DFT results

With revPBE, we obtain for tetragonal PtHg2 (P4/mmm, #123) a unit cell volume of 71.16 Å³, a number of formula units Z of 1 and a volume per atom of 23.72 Å³.
Calculations on tetragonal Ra2BaZrO5 (P4mm, #99) with DFT-r2SCAN yield a unit cell volume (9 atoms) of 170.3 Å³.